DFT results

With r2SCAN, we obtain for the Zr-Rh-Au compound Zr₂RhAu₃ (P4mm, no. 99) a calculated band gap of 0.00 eV. In the lab, MoIr (Pmma) shows a band gap of 0 eV (a metal, no gap). With MS0, we obtain for B19 MoIr (Pmma, no. 51) a calculated band gap of 0.00 eV. Calculations on CeRhAs (cerium rhodium arsenide) (Pnma, no. 62) with r2SCAN yield a calculated band gap of 0.12 eV. With HSE06, we obtain for Cs₃RbK₂Cl₆ (cesium rubidium potassium chloride) (C2/m, no. 12) a calculated band gap of 6.32 eV. Calculations on C12H8N2O6S (P21) with r2SCAN+rVV10 yield a calculated band gap of 2.53 eV. Calculations on Li₂CuI₄ (lithium copper iodide) (P4̄2m, no. 111) with HSE06 yield a calculated band gap of 1.27 eV. With HSE06, we obtain for Cd2Br3F (C2/m) a calculated band gap of 4.05 eV. With PBEsol, we obtain for the Fe-Co-Pd compound FeCo₃Pd (P1̄, no. 2) (P1̄ chemical order, 62% hetero-pairs) a calculated band gap of 0.00 eV. With vdW-DF-cx, we obtain for the Ba-La-Cu compound BaLa₂Cu (R3̄m, no. 166) a calculated band gap of 0.00 eV. Calculations on the Sc-Hf-Zr compound ScHf₅Zr₃ (P6₃/mcm, no. 193) with r2SCAN yield a calculated band gap of 0.00 eV. Calculations on Li₄CuOsO₆ (lithium copper osmium oxide) (C2, no. 5) with r2SCAN+U yield a calculated band gap of 0.28 eV. Experiment gives bulk Fe3Al (Fm-3m) a band gap of 0 eV (metallic, no gap). With HISS, we obtain for the (100) surface of Fe3Al (I4/mmm) (6.0 Å film) a calculated band gap of 0.00 eV. With HSE06, we obtain for LiTaRuSi (F-43m) a calculated band gap of 1.13 eV. Calculations on SrYAuTe₂Se (Cmcm, no. 63) with HSE06 yield a calculated band gap of 1.38 eV. Calculations on GdC₂ (gadolinium dicarbide) (C2/m, no. 12) with HSE06 yield a calculated band gap of 0.00 eV. With rVV10, we obtain for C₁₀H₆Ga₂F₄N₄ (C2/m, no. 12) (uniaxially strained by +1.5% along [001]) a calculated band gap of 3.69 eV.